Calculated properties

Calculations on tetragonal Ba4CaTe5 [I4/mmm] (biaxially strained by +2.4% in the (110) plane) with PET-OMat-S (machine-learned potential) yield an E_strain of 10.29 meV per atom and a mean in-plane stress σ_∥ (positive = tensile) of 1.514 GPa.

With DFT (r2SCAN), we obtain for CuAgGeS3 [Cm] (-0.75% biaxial strain in the (001) plane) an E_strain of 0.648 meV per atom and a mean in-plane stress σ_∥ (positive = tensile) of -0.606 GPa.

With PET-OMAD-S (machine-learned potential), we obtain for B2 RuAl (-3.6% [001] uniaxial strain) an E_strain of 11.22 meV per atom and a σ_uniaxial (tensile > 0) of -7.934 GPa.

Calculations on orthorhombic Al3As2Sb [Imm2] (biaxially strained by +4.5% in the (010) plane) with PET-OMat-S (machine-learned potential) yield an E_strain of 39.17 meV per atom and a mean in-plane stress σ_∥ (positive = tensile) of 5.088 GPa.

With DFT-PBEsol, we obtain for trigonal InGaPAs [P3m1] (biaxially strained by -1.6% in the (10-10) plane) an E_strain of 5.204 meV per atom and a mean in-plane stress σ_∥ (positive = tensile) of -2.233 GPa.

Calculations on orthorhombic Zr3Ti3Te4 [Amm2] (uniaxial ε_[100] = +2%, ε_⊥ = 0) with rVV10 yield an E_strain of 4.786 meV per atom and a σ_uniaxial (tensile > 0) of 3.086 GPa.

Calculations on Cu2SnCl6 [R3] (-1.5% biaxial strain in the (0001) plane) with rVV10 yield an E_strain of 2.063 meV per atom and a mean in-plane stress σ_∥ (positive = tensile) of -0.972 GPa.

With PET-OMat-S (machine-learned potential), we obtain for monoclinic SnSi5N8 [Pm] (+2.25% [010]/[001] shear strain) an E_strain of 1.668 meV per atom and a shear stress σ_s of 2.017 GPa.

Calculations on Sn3SeS5 [P3m1] (+0.75% biaxial strain in the (0001) plane) with PET-MAD-S 1.6+D3(BJ) (machine-learned potential) yield an E_strain of 1.305 meV per atom and a mean in-plane stress σ_∥ (positive = tensile) of 1.173 GPa.

With PET-MAD-S 1.6 (machine-learned potential), we obtain for tetragonal Bi2O2Se [I4/mmm] (+3% [001]/[110] shear strain) an E_strain of 0.723 meV per atom and a shear stress σ_s of 0.423 GPa.

Calculations on hexagonal TaInS2 [P-6m2] (-1.2% [0001] uniaxial strain) with PET-OMAD-S (machine-learned potential) yield an E_strain of 1.305 meV per atom and a σ_uniaxial (tensile > 0) of -1.766 GPa.

Calculations on Ta8AlGaGe2 [P422] (+2.4% biaxial strain in the (001) plane) with PET-OMAD-S (machine-learned potential) yield an E_strain of 17.88 meV per atom and a mean in-plane stress σ_∥ (positive = tensile) of 7.067 GPa.